First-principles data

According to GGA-PBEsol, PtSn4-type IrSn4 has a volume of the unit cell of 455.1 Å³ and a number of formula units Z of 4.